Computed values

Within r2SCAN, monoclinic BPd5 in Cm is found to have an average volume per atom of 14 A^3/atom.

Within r2SCAN, tetragonal Al2AuPd2 in P4/mbm is found to have an average volume per atom of 15 A^3/atom.

Pt2PbBi in P-6m2 was studied in r2SCAN+rVV10, where its average volume per atom equals 22 A^3/atom.

Sc4As2O9 in P1 was studied in r2SCANh, where its average volume per atom equals 14 A^3/atom.

Within r2SCAN+rVV10, monoclinic Cl3HoNSm in C2/m is found to have an average volume per atom of 23 A^3/atom.

Within PBEsol, hexagonal AsRbZn in P63/mmc is found to have an average volume per atom of 28 A^3/atom.

Sn4Ta4TeSe3 in I4mm was studied in r2SCAN+D3(BJ), where its average volume per atom equals 23 A^3/atom.

Within vdW-DF2, rhombohedral At3P in R-3 (remark: doubtful: it relaxed to a cell whose proportions differ from the given one's by over 8%) is found to have an average volume per atom of 48 A^3/atom.